Computed values

Task: estimate the r²SCAN result for CuInS₄Ti (Imma).
Answer: bulk modulus B_0 86 GPa

Q: What does PBEsol give for Al₃RuZr₂ (R3̄m)?
A: The bulk modulus B_0 is 145 GPa.

Q: What does r²SCAN give for Ba3Sc2H6O3 (R-3c)?
A: The bulk modulus B_0 is 52 GPa.

Task: estimate the r²SCAN result for Co₄S₈Sn (F4̄3m).
Answer: bulk modulus B_0 82 GPa

Q: What does PBEsol give for AlFeMn₂ (P4/mmm)?
A: The bulk modulus B_0 is 189 GPa.

Q: What does r²SCAN give for N₂NaTa (R3̄m)?
A: The bulk modulus B_0 is 148 GPa.

Q: What does r²SCAN give for InAl(BO3)2 (R-3)?
A: The bulk modulus B_0 is 199 GPa.

Task: estimate the r²SCAN result for Cu₄Mg₅Ni (P4/mmm).
Answer: bulk modulus B_0 80 GPa